Simulation summary

tetragonal ZrMoSi$_6$ in P4/mmm, #123
functional: r2SCAN+rVV10
total magnetic moment: 0.47 μB per formula unit

cubic Na$_3$Ga$_3$Sb$_4$O$_{12}$ in I-43d, #220
functional: DFT (r2SCAN)
total spin moment: 0.00 μB per formula unit

hexagonal La$_3$VO$_6$ in P-62m, #189
functional: DFT (PBEsol)
remark: another spin order may be lower
total magnetic moment: 1.98 μB per formula unit

monoclinic Ba$_3$Tl$_2$P$_4$ in C2/c, #15
functional: DFT (r2SCAN)
net magnetic moment: 0.00 μB per formula unit

tetragonal BaSr$_4$O$_5$ in I4/mmm, #139
functional: r2SCAN+rVV10
total magnetic moment: 0.00 μB per formula unit

Na2S in P63/mmc
functional: DFT (r2SCAN)
magnetic moment per formula unit: 0.00 μB

BeMnO3 in R-3c
functional: r2SCAN+U
total magnetic moment per formula unit: 0.00 μB

monoclinic Tl$_2$CuAuGe$_2$Te$_6$ in C2/c, #15
functional: DFT (r2SCAN)
total spin moment per formula unit: 0.00 μB